| Compound | Space group | Method | Result |
|---|---|---|---|
| Ba2Ag3ZnAl4 | P-4m2, no. 115 | r2SCAN meta-GGA | volume of the conventional unit cell (10 atoms) 234.7 Å³; volume per atom 23.47 Å³ |
| Li4ZrPbO6 | C2, no. 5 | MACE-MPA-0 (machine-learned potential) | volume of the conventional unit cell (Z = 2) 261.5 Å³ |
| CdI2-type PtSe2 | - | DFT-LDA | volume of the unit cell (3 atoms) 57.50 Å³; volume per atom 19.17 Å³ |
| Na2H2PCl | Pm, no. 6 | PBE+D3(BJ) | unit cell volume (Z = 1) 97.47 Å³ |
| Pt7Mg | Fm-3m, no. 225 | EAM (force field) | cell volume (Z = 4) 488.3 Å³ |
| Cr(SO4)2 | R3, no. 146 | r²SCAN+U | cell volume (hexagonal axes, Z = 9) 1236 Å³; volume per atom 12.48 Å³ |
| MgCr2SnO6 | R3, no. 146 | r2SCAN meta-GGA | unit-cell volume (hexagonal axes) 312.5 Å³; number of atoms in the cell 30 |
| Pb2CdSnSe4 | R3m | HSE06 hybrid DFT | volume of the conventional unit cell (hexagonal axes, Z = 3) 651.1 Å³ |
| Cr3W2 | C2/m, no. 12 | HSE06 hybrid DFT | unit cell volume (Z = 4) 264.0 Å³ |
| NaHSeO4 | P21/c, no. 14 | r2SCAN meta-GGA | conventional cell volume 358.4 Å³; number of formula units Z 4; volume per atom 12.80 Å³ |
| SnWO5 | Pmm2, no. 25 | DFT (PBEsol) | cell volume V (Z = 2) 196.3 Å³ |
| BaCo2(PO4)2 | R-3 | r²SCAN+U | cell volume V (hexagonal axes) 475.8 Å³; number of atoms in the cell 39 |